r²SCAN gives GeSi5C2 (space group Pmm2) (+1.2% uniaxial strain along [100]) a lattice constant a of 3.462 Å, a lattice constant b of 3.513 Å, a lattice constant c of 9.854 Å, a density of 3.284 g/cm³, a mean distance to the nearest neighbour of 2.102 Å and a shortest distance from Si to its first shell of neighbours of 1.977 Å.
r²SCAN predicts that NaPdAu3C6N6 (space group P312, #149) (P = 12 GPa) has a lattice constant a of 5.590 Å, a lattice constant c of 8.317 Å, a density of 6.466 g/cm³, a mean distance to the nearest neighbour of 1.428 Å, a shortest distance from Pd to its first shell of neighbours of 2.108 Å and a longest distance from Pd to its first shell of neighbours of 2.108 Å.
In experiments on Ba2SnO4 (I4/mmm), a = 4.14, c = 13.295 Å (K2MgF4 type). In experiments on Ba2SnO4 (I4/mmm), the density is 6.4 g/cm³ (nanostructure, experimental, nanocrystalline powder, hydrostatic in toluene). HSE predicts that Ruddlesden-Popper Ba2SnO4 (space group I4/mmm) has a lattice constant a of 4.155 Å, a lattice constant c of 13.26 Å, a density of 6.636 g/cm³, a mean distance to the nearest neighbour of 2.229 Å, a shortest distance from Sn to its first shell of neighbours of 2.061 Å and a longest distance from Sn to its first shell of neighbours of 2.078 Å.
r²SCAN predicts that substitutional In on the Si site in niobium zinc silicide (Nb4ZnSi) (space group P4/mcc, #124) (on 1 of 4 sublattice sites) has a lattice constant a of 6.272 Å, a lattice constant c of 5.164 Å, a mean distance from the doped site to its 10 nearest neighbours of 2.746 Å and a change in volume per atom of 2.624 %.
r²SCAN predicts that Zn substituting for In (site 1 of 3) in AuInBi (space group P3m1) (1 in 12) has a lattice constant a of 4.652 Å, a lattice constant c of 12.57 Å, a mean distance from the doped site to its 10 nearest neighbours of 3.184 Å and a change in volume per atom of -0.794 %.
r²SCAN predicts that substitutional Na on the Ca site in Ca2PdAu intermetallic (space group P4/mmm, #123) (on 1 of 16 sublattice sites) has a lattice constant a of 3.567 Å, a lattice constant c of 7.035 Å, a mean distance from the doped site to its 14 nearest neighbours of 3.281 Å and a change in volume per atom of -0.496 %.
HSE gives Sn4Ge4SeSTe6 (space group Pm) a lattice constant a of 7.344 Å, a lattice constant b of 4.242 Å, a lattice constant c of 14.85 Å, a density of 5.972 g/cm³, a mean distance to the nearest neighbour of 2.850 Å and a β of the conventional cell of 99.43 °.
r²SCAN gives ScGaAl2O6 (space group P-3m1) (-1.5% uniaxial strain along [0001]) a lattice constant a of 3.153 Å, a lattice constant c of 11.48 Å, a density of 4.445 g/cm³, a mean distance to the nearest neighbour of 1.894 Å, a shortest distance from O to its first shell of neighbours of 1.820 Å and a longest distance from O to its first shell of neighbours of 2.097 Å.